Computed values

formula	space group	theory	result
tetragonal Mg₂SiGeAs₄	I4̄	HSE06	unit cell volume 383.4 Å³; number of formula units Z 2; volume per atom 23.96 Å³
monoclinic Cd₃ZnS₂Te₂	Pm	PBE	cell volume V (8 atoms) 234.5 Å³